Calculated properties

According to HSE06+D3, GaIn2TeSe2 (Cm) (under uniaxial strain of -1% in the [100] direction) has a longest distance from Te to its first shell of neighbours of 2.801 Å.
At the r²SCAN level, Al2BeTe3Se (P1) (under uniaxial strain of +3% in the [100] direction) shows a longest distance from Te to its first shell of neighbours of 2.651 Å and a mean transverse strain of -0.887 %.